First-principles data

formula & space group & case & method & result \\
\hline
CoPd2Te2 & Ibam & (010) surface, ending in Te over Pd & DFT (r2SCAN) & vertical relaxation of surface tellurium (negative towards the centre of the slab) 0.11 angstrom \\
NiAs-type NiBi(0001) & - & terminated by a half layer of Ni over Bi & DFT (r2SCAN) & vertical relaxation of surface nickel (negative towards the centre of the slab) -0.39 angstrom \\
HfNb2C2 & Immm & (103) surface, ending in Nb over HfC2 & DFT (r2SCAN) & vertical relaxation of surface niobium (negative towards the centre of the slab) -0.20 angstrom \\
NbPdSi(0 0 1) & Pnma & terminated by Nb over Si & DFT (r2SCAN) & vertical relaxation of surface niobium (negative towards the centre of the slab) -0.19 angstrom \\
L10 MnIr(1 0 1) & - & terminated by MnIr over MnIr & DFT (r2SCAN) & vertical relaxation of surface iridium (negative towards the centre of the slab) -0.07 angstrom; vertical relaxation of surface manganese (negative towards the centre of the slab) 0.05 angstrom \\
Y$_2$NiRu(0 0 1) & P4/mmm & terminated by a half layer of Ni over Y & DFT (r2SCAN) & vertical relaxation of surface nickel (negative towards the centre of the slab) -0.43 angstrom \\
BaAg2SnSe2S2 & C2 & (10-1) surface, ending in SeS over Ag & r2SCAN+rVV10 & vertical relaxation of surface sulfur (negative towards the centre of the slab) -0.02 angstrom; vertical relaxation of surface selenium (negative towards the centre of the slab) 0.06 angstrom \\
breyite (CaSiO$_3$) & P-1 & (1 0 0) surface plane, terminated by O (out of CaO) over O, Ca (out of CaO) and SiO & DFT (r2SCAN) & vertical relaxation of surface oxygen (negative towards the centre of the slab) -0.14 angstrom \\
Mg2Ge2As3P & C2 & (30-1) surface, ending in Mg2Ge2As3P over Mg2Ge2As3P & DFT (r2SCAN) & vertical relaxation of surface magnesium (negative towards the centre of the slab) -0.34 angstrom; vertical relaxation of surface phosphorus (negative towards the centre of the slab) 0.21 angstrom \\
BaC$_2$O$_4$(1 0 0) & P-1 & terminated by Ba over 2 O & DFT (r2SCAN) & vertical relaxation of surface barium (negative towards the centre of the slab) -0.13 angstrom \\
NaCu4Sb2 & R-3m & (10-11) surface, ending in Cu over Sb & DFT (r2SCAN) & vertical relaxation of surface copper (negative towards the centre of the slab) -0.19 angstrom \\
Si$_2$BAs(1 0 1) & I-42d & terminated by a half layer of Si over As & DFT (r2SCAN) & vertical relaxation of surface silicon (negative towards the centre of the slab) -0.73 angstrom \\
NiGaGe(1 1 0) & F-43m & terminated by NiGaGe over NiGaGe & DFT (r2SCAN) & vertical relaxation of surface nickel (negative towards the centre of the slab) -0.03 angstrom; vertical relaxation of surface gallium (negative towards the centre of the slab) 0.02 angstrom; vertical relaxation of surface germanium (negative towards the centre of the slab) 0.01 angstrom \\
C15 YCo$_2$(1 0 0) & - & terminated by a half layer of Y over 2 Co & DFT (r2SCAN) & vertical relaxation of surface yttrium (negative towards the centre of the slab) -0.01 angstrom \\
NbMnP(0 0 1) & Pnma & terminated by Nb over P & DFT (r2SCAN) & vertical relaxation of surface niobium (negative towards the centre of the slab) -0.16 angstrom \\
NiAs-type IrSb(0001) & - & terminated by a half layer of Sb over Ir & DFT (r2SCAN) & vertical relaxation of surface antimony (negative towards the centre of the slab) 0.20 angstrom \\
MnRhSi & Pnma & (101) surface, ending in MnSi over Mn & DFT (r2SCAN) & vertical relaxation of surface manganese (negative towards the centre of the slab) -0.12 angstrom; vertical relaxation of surface silicon (negative towards the centre of the slab) -0.01 angstrom \\
Ta4VMn5 & P4/mmm & (110) surface, ending in Ta4VMn5 over Ta4VMn5 & DFT (r2SCAN) & vertical relaxation of surface tantalum (negative towards the centre of the slab) 0.04 angstrom; vertical relaxation of surface vanadium (negative towards the centre of the slab) 0.01 angstrom; vertical relaxation of surface manganese (negative towards the centre of the slab) -0.06 angstrom \\
SrCuV$_2$O$_7$(1 0 1) & Pnma & terminated by 2 O over Cu (out of CuV), V (out of CuV), 2 O and 2 O & DFT (r2SCAN) & vertical relaxation of surface oxygen (negative towards the centre of the slab) -0.19 angstrom \\
Y$_5$Pd$_4$Si$_6$(1 0 0) & Immm & terminated by Y$_5$Pd$_4$Si$_6$ over Y$_5$Pd$_4$Si$_6$ & DFT (r2SCAN) & vertical relaxation of surface palladium (negative towards the centre of the slab) -0.21 angstrom; vertical relaxation of surface silicon (negative towards the centre of the slab) 0.03 angstrom \\
TlCl2 & I41/a & (101) surface, ending in TlCl over Cl & r2SCAN+rVV10 & vertical relaxation of surface chlorine (negative towards the centre of the slab) 0.09 angstrom; vertical relaxation of surface thallium (negative towards the centre of the slab) -0.21 angstrom \\
Rb$_2$PuCl$_5$(1 1 0) & Pnma & terminated by Cl over Cl & r2SCAN+rVV10 & vertical relaxation of surface chlorine (negative towards the centre of the slab) -0.39 angstrom \\
CaSnSiO5 & C2/c & (110) surface, ending in O over CaSiO & DFT (r2SCAN) & vertical relaxation of surface oxygen (negative towards the centre of the slab) -0.54 angstrom \\
ordered inverse spinel MgIn$_2$O$_4$(0 0 1) & P4$_1$22 & terminated by a half layer of In over O, MgInO$_3$, In, MgInO$_3$, O, In and MgInO$_4$ & DFT (r2SCAN) & vertical relaxation of surface indium (negative towards the centre of the slab) -0.86 angstrom \\
α-Sr$_2$V$_2$O$_7$(0 1 0) & P-1 & terminated by O over 2 O & DFT (r2SCAN) & vertical relaxation of surface oxygen (negative towards the centre of the slab) 0.04 angstrom \\
Ba$_3$Mo$_2$O$_7$(1 0 0) & I4/mmm & terminated by Ba$_3$Mo$_2$O$_7$ over Ba$_3$Mo$_2$O$_7$ & r2SCAN+U & vertical relaxation of surface molybdenum (negative towards the centre of the slab) -0.12 angstrom; vertical relaxation of surface barium (negative towards the centre of the slab) -0.10 angstrom \\
NaCl-type DyP(1 1 0) & - & terminated by DyP over DyP & DFT (r2SCAN) & vertical relaxation of surface dysprosium (negative towards the centre of the slab) -0.19 angstrom; vertical relaxation of surface phosphorus (negative towards the centre of the slab) 0.03 angstrom \\
Nb$_3$AlC(1 3 0) & Cmcm & terminated by Al over 3 Nb & DFT (r2SCAN) & vertical relaxation of surface aluminum (negative towards the centre of the slab) 0.18 angstrom \\
MgPt5Ge & P4/mmm & (112) surface, ending in 2 Pt over MgPtGe & DFT (r2SCAN) & vertical relaxation of surface platinum (negative towards the centre of the slab) -0.08 angstrom \\
Ba$_3$Al$_2$P$_4$(1 0 1) & Pnma & terminated by 2 Ba over Ba & r2SCAN+rVV10 & vertical relaxation of surface barium (negative towards the centre of the slab) -0.37 angstrom \\
CaY5Se6 & C2/m & (10-1) surface, ending in CaY5Se6 over CaY5Se6 & DFT (r2SCAN) & vertical relaxation of surface yttrium (negative towards the centre of the slab) -0.22 angstrom; vertical relaxation of surface calcium (negative towards the centre of the slab) -0.03 angstrom \\
ZrCoP(1 0 0) & Pnma & terminated by P over Co & DFT (r2SCAN) & vertical relaxation of surface phosphorus (negative towards the centre of the slab) -0.16 angstrom \\